{"formula": "TcCo2Pt", "sg": "Cmcm, orthorhombic", "xc": "DFT-PBEsol", "unit cell volume (16 atoms) [Å³]": 196.5, "volume per atom [Å³]": 12.28}